Computed values

Q: What does HSE06+BSE give for calcite calcium carbonate?
A: The electron–hole binding energy of the lowest direct excitonic state is 3.108 eV, the lowest bright exciton energy is 5.829 eV and the index of refraction at 589 nm (excitons included) is 1.718.
As measured, CaCO3 (R-3c) has a refractive index of 1.63 (powder, filler pigment).

Q: What does r2SCAN give for Mg3CuZn8 (R3m)?
A: The resistivity × MFP, worst axis is 14.4 ×10⁻¹⁶ Ω m².

Q: What does PBEsol give for Ni4TiZrHfAs3P (No. 6) (biaxially strained by +2% in the (001) plane) (remark: doubtful: the average over energy may be far from the value at the Fermi level itself, and can even change the other way)?
A: The mean density of states in a window of roughly ±0.4 eV centred on EF is 0.424 states/eV per atom.

Q: What does r2SCAN give for HfZr2Pt (P4/mmm)?
A: The interband ε2 at 3 eV is 12 and the interband ε2 at 5 eV is 13.

Q: What does r2SCAN+rVV10 shifted to the HSE06 gap give for Pb2SrCs3Cl9 (No. 164)?
A: The ordinary refractive index at 589 nm is 1.83 and the index of refraction along c at a wavelength of 589 nm is 1.82.

Q: What does r2SCAN give for NbTaZr (No. 156) (remark: doubtful: two programs disagree under PBEsol)?
A: The n at 589 nm is 2.018.

Q: What does WC give for ZrNi2Si2 (I4/mmm) (at 7.5 GPa)?
A: The mean density of states in a window of roughly ±0.2 eV centred on EF is 0.593 states/eV per atom.

Task: estimate the r2SCAN result for Sc5SiTe4 (No. 87).
Answer: d ln M/d ln V 0.88 and modulus of hydrostatic compression 63.6 GPa

Task: estimate the r2SCAN+rVV10 shifted to the HSE06 gap result for WPdRb2S4 (No. 70).
Answer: calculated optical absorption onset relative to Eg 0.34 eV, direct absorption onset at α = 10 μm⁻¹ 2.07 eV, direct absorption coefficient at 589 nm 13 per μm and ideal solar cell efficiency for a 0.5 μm thick absorber with direct absorption only 18.1 %

Task: estimate the r2SCAN+rVV10 result for C8H14Cl4CuN4S2 (No. 2).
Answer: electron band mass 8.30 m₀

Task: estimate the r2SCAN result for In3CoSr2 (No. 194).
Answer: Sr 4d projected DOS at the Fermi level (states/eV per Sr atom) 0.40, Co 3d projected DOS at the Fermi level (states/eV per Co atom) 0.69, In 5s projected DOS at the Fermi level (states/eV per In atom) 0.059 and In 5p projected DOS at the Fermi level (states/eV per In atom) 0.42

Q: What does PET-OMat-S (machine-learned potential) give for Cs2CaMn2Te4 (C2/m) (+0.8% biaxial strain in the (010) plane)?
A: The volume is 38 Å^3/atom.

Q: What does r2SCAN+rVV10 give for C3H11N6O3PS2 (No. 2)?
A: The stiffness coefficient c44 is 9.4 GPa, the stiffness coefficient c55 is 14.8 GPa, the stiffness coefficient c66 is 8.9 GPa, the stiffness coefficient c14 is -1.0 GPa, the stiffness coefficient c15 is -8.9 GPa and the stiffness coefficient c16 is 2.9 GPa.

Q: What does r2SCAN give for CuPd2Mg3 (No. 65)?
A: The DOS at the Fermi level is 0.33 per eV per atom.

Task: estimate the r2SCAN result for Bi12CdO20 (I23).
Answer: highest magnetic moment on any atom 0.06 μ_B, volume magnetization μ0M 0.02 T and spin polarization ratio at the Fermi energy (absolute value) 32 %

Task: estimate the r2SCAN result for the (111) surface of antifluorite Mg2Ge (Fm-3m).
Answer: surface formation energy 0.7 J/m2